First-principles data

CaHBr (space group Cmcm, No. 63) by r²SCAN+rVV10 -> hole DOS effective mass 11 m_e, N$_{v}$ at 300 K 8.7e+20 cm^-3, energy separation between the two highest valence bands 0.01 eV
MgCrCl4 (space group C2/c) by r²SCAN+U+rVV10 -> hole DOS effective mass 8.6 m_e, N$_{v}$ at 300 K 6.4e+20 cm^-3, valence-band separation E$_{v1}$ − E$_{v2}$ within the VBM spin channel 0.00 eV
TiF$_{4}$ (space group P2$_{1}$/c, No. 14) by r²SCAN+rVV10 -> hole DOS effective mass 21 m_e, N$_{v}$ at 300 K 2.5e+21 cm^-3, energy separation between the two highest valence bands 0.00 eV
PdAgCl$_{4}$ (space group P$\bar{1}$, No. 2) by r²SCAN+rVV10 -> hole DOS effective mass 5.1 m_e, N$_{v}$ at 300 K 2.9e+20 cm^-3, valence-band separation E$_{v1}$ − E$_{v2}$ within the VBM spin channel 0.04 eV
InICl$_{2}$ (space group C2/m, No. 12) by r²SCAN+rVV10 -> hole DOS effective mass 3.2 m_e, N$_{v}$ at 300 K 1.5e+20 cm^-3, energy separation between the two highest valence bands 0.03 eV
NdPSe$_{4}$ (space group P$\bar{1}$, No. 2) by r²SCAN+rVV10 -> hole DOS effective mass 3.0 m_e, N$_{v}$ at 300 K 1.3e+20 cm^-3, energy separation between the two highest valence bands 0.10 eV
SnBiKS$_{3}$ (space group P2$_{1}$/m, No. 11) by r²SCAN+rVV10 -> hole DOS effective mass 3.1 m_e, N$_{v}$ at 300 K 1.3e+20 cm^-3, energy separation between the two highest valence bands 0.09 eV
AgBSe$_{2}$ (space group C2/m, No. 12) by r²SCAN+rVV10 -> hole DOS effective mass 0.80 m_e, N$_{v}$ at 300 K 1.8e+19 cm^-3, energy separation between the two highest valence bands 1.95 eV